DFT results

* Ba8AgBi5 [I-4]: DFT-HSE06 calculated least direct gap 1.23 eV, calculated band gap with spin-orbit coupling 0.76 eV, calculated least direct gap with spin-orbit coupling 0.85 eV
* K3Mg2NpS6 [C2/m]: r2SCAN shifted to the HSE06 gap refractive index at long wavelengths 2.22, electronic permittivity 4.91, refractive index at 589 nm 2.44, birefringence at long wavelengths 0.153, birefringence at 589 nm 0.310, onset of direct absorption at 1 per μm 2.26 eV